Computed values

With PBEsol, we obtain for Al3As3Ga5P5 (space group Pm) a unit cell volume of 343.0 Å³ and a number of formula units Z of 1.
With r2SCAN+rVV10, we obtain for AgCl5FSnTl (space group P1) a conventional cell volume of 231.8 Å³ and a number of atoms in the cell of 9.